DFT results

r2SCAN+rVV10 run on AuGaSe2 (space group C2) finished: field gradient Vzz (Ga) = -3.58 ×10²¹ V/m², field gradient's asymmetry (Ga) = 0.73, quadrupole coupling size (Ga) = 14.8 MHz, highest NQR line (Ga) = 8.02 MHz
r2SCAN+rVV10 with HSE06 band edges run on CdCl2 on ZrNBr finished: electron barrier from the lower sheet into the upper = 0.866 eV
DFT-r2SCAN run on Zr3Ba2O8 (space group C2/m, no. 12) finished: energy of formation = -3.5 eV per atom
PET-MAD-S 1.6 (machine-learned potential) run on BaRuP (space group P4/nmm) finished: shear modulus (Hill average) = 19.41 GPa, Young's modulus (Hill average) = 49.45 GPa, elastic constant C11 = 126.8 GPa, elastic constant C12 = 37.05 GPa, elastic constant C13 = 10.26 GPa, elastic constant C33 = 34.14 GPa